DFT results

We ran DFT (r2SCAN) on tetragonal Co5Sc4Zr (P4/mmm, #123) and found that its permittivity at 633 nm (ε1) is 9.5 and its permittivity at 633 nm (ε2) is 15.

When ScGa2Al4P7 (Imm2) is calculated with DFT (r2SCAN), the volume is 21.2 Å³ per atom.